Nb(110)/Ta$_{2}$C(01−11) (anti-CdI2 type); r2SCAN+rVV10; W$_{sep}$ 4.21 J m-2; adhesion work (no more than twice the surface energy of the metal) 4.21 J m-2; contact angle θ 46 °; interface spacing 2.16 Å
P63mc ZnO(11-20) on Cmc21 Bi2SiO5(100); r2SCAN+rVV10; d$_{min}$ (film–substrate) 1.95 Å
InZn$_{4}$Sr$_{2}$Si$_{3}$ (P-4m2, no. 115); r2SCAN meta-GGA; atomic volume 20.1 Å^3/atom
Sn$_{3}$S$_{4}$Se$_{2}$ (C2/m, no. 12), uniaxial [010] strain of -3%; r2SCAN+D3(BJ); atomic volume 23.9 Å^3/atom
AlZnPtNi (F-43m, no. 216); r2SCAN meta-GGA; reflectance at 450 nm 50 %; reflectance at 550 nm 42 %; reflectance at 633 nm 56 %; reflectance at 650 nm 57 %
W$_{2}$Cs$_{3}$Cl$_{9}$ (P6$_{3}$/mmc, no. 194); r2SCAN+U+rVV10; energy separation to the next valence band of the same spin 0.00 eV
Ca2OTe (P4/nmm); r2SCAN meta-GGA (remark: without LO-TO splitting); highest Γ-point phonon frequency 421 cm⁻¹
In$_{2}$CsBr$_{3}$ (Pmc2$_{1}$, no. 26); r2SCAN+rVV10; energy above hull (E$_{hull}$) 46 meV/atom; cohesive energy 2.90 eV/atom; ρ$_{calc}$ 4.61 g/cm^3